First-principles data

## TlLi2I2Cl in I-42m
LDA results
unit cell volume: 669.6 Å³
number of atoms in the cell: 24
volume per atom: 27.90 Å³